Simulation summary

[DFT-r2SCAN] ZnGa2Al9 (P4/mmm, tetragonal): average Bader charge of Zn = -0.61 e, average Bader charge of Ga = -0.89 e, average Bader charge of Al = 0.27 e
[DFT-r2SCAN] TaNbSi (Fmmm, orthorhombic): average Bader charge of Ta = 0.60 e, average Bader charge of Nb = 0.73 e, average Bader charge of Si = -1.33 e
[DFT-r2SCAN] LiPd2Sn (Fm-3m): average Bader charge of Li = 0.86 e, average Bader charge of Pd = -0.69 e, average Bader charge of Sn = 0.52 e
[r²SCAN+rVV10] C7H5BrN2S (P-1): average Bader charge of C = 0.24 e, average Bader charge of H = 0.13 e, average Bader charge of N = -1.33 e, average Bader charge of S = 0.37 e, average Bader charge of Br = -0.05 e
[DFT-r2SCAN] Ca2SnO2S2 (C2/m, monoclinic): average Bader charge of Ca = 1.58 e, average Bader charge of Sn = 2.09 e, average Bader charge of O = -1.36 e, average Bader charge of S = -1.26 e
[DFT-r2SCAN] CaPdCuAs2 (I-4m2, tetragonal): average Bader charge of Ca = 1.44 e, average Bader charge of Pd = -0.40 e, average Bader charge of Cu = 0.18 e, average Bader charge of As = -0.61 e
[DFT-r2SCAN] RuAsSe (P21/c, monoclinic): average Bader charge of Ru = 0.22 e, average Bader charge of As = 0.07 e, average Bader charge of Se = -0.29 e
[r²SCAN+rVV10] CsK2Ag3Bi2 (R-3m, rhombohedral): average Bader charge of Cs = 0.69 e, average Bader charge of K = 0.76 e, average Bader charge of Ag = -0.24 e, average Bader charge of Bi = -0.75 e
[DFT-r2SCAN] ZrTa5Ru6 (P2/m, monoclinic): average Bader charge of Zr = 1.59 e, average Bader charge of Ta = 1.16 e, average Bader charge of Ru = -1.23 e
[DFT-r2SCAN] MgMnGa2 (P4/mmm, tetragonal): average Bader charge of Mg = 1.53 e, average Bader charge of Mn = 0.38 e, average Bader charge of Ga = -0.96 e
[DFT-r2SCAN] ScCoAs (P21/m): average Bader charge of Sc = 1.53 e, average Bader charge of Co = -0.23 e, average Bader charge of As = -1.30 e
[DFT-r2SCAN] La10In3As3 (P-62m, hexagonal): average Bader charge of La = 1.09 e, average Bader charge of In = -1.76 e, average Bader charge of As = -1.78 e
[DFT-r2SCAN] Ba2Pt6SiP (R-3m): average Bader charge of Ba = 1.37 e, average Bader charge of Pt = -0.66 e, average Bader charge of Si = 1.23 e, average Bader charge of P = 0.00 e
[r²SCAN+rVV10] KH2SCl (Pmma, orthorhombic): average Bader charge of K = 0.86 e, average Bader charge of H = 0.06 e, average Bader charge of S = -0.16 e, average Bader charge of Cl = -0.81 e
[DFT-r2SCAN] Ag7Se3F (Cm, monoclinic): average Bader charge of Ag = 0.35 e, average Bader charge of Se = -0.57 e, average Bader charge of F = -0.77 e
[DFT-r2SCAN] Sc2Mo3Si4 (P21/c): average Bader charge of Sc = 1.52 e, average Bader charge of Mo = 0.14 e, average Bader charge of Si = -0.87 e
[r²SCAN+rVV10] NpCCl (C2/m): average Bader charge of Np = 1.84 e, average Bader charge of C = -1.12 e, average Bader charge of Cl = -0.72 e
[DFT-r2SCAN] Ag6InSb (P4/mmm, tetragonal): average Bader charge of Ag = -0.06 e, average Bader charge of In = 0.45 e, average Bader charge of Sb = -0.07 e
[DFT-r2SCAN] Sr3Pd2Ag7 (R-3m): average Bader charge of Sr = 1.34 e, average Bader charge of Pd = -0.48 e, average Bader charge of Ag = -0.44 e
[r²SCAN+rVV10] Sr2USe4 (Pbam, orthorhombic): average Bader charge of Sr = 1.52 e, average Bader charge of U = 2.01 e, average Bader charge of Se = -1.26 e
[r²SCAN+rVV10] Ba2SrIn2Sb4 (C2/m, monoclinic): average Bader charge of Ba = 1.33 e, average Bader charge of Sr = 1.40 e, average Bader charge of In = 0.36 e, average Bader charge of Sb = -1.19 e
[DFT-r2SCAN] Y4IrCu3 (Pmm2): average Bader charge of Y = 1.56 e, average Bader charge of Ir = -2.16 e, average Bader charge of Cu = -1.35 e
[r²SCAN+U] T′-Nd2CuO4 (I4/mmm): average Bader charge of Nd = 2.18 e, average Bader charge of Cu = 1.04 e, average Bader charge of O = -1.35 e
[DFT-r2SCAN] ZnPtIrO6 (P-31c, trigonal): average Bader charge of Zn = 1.46 e, average Bader charge of Pt = 1.70 e, average Bader charge of Ir = 2.20 e, average Bader charge of O = -0.89 e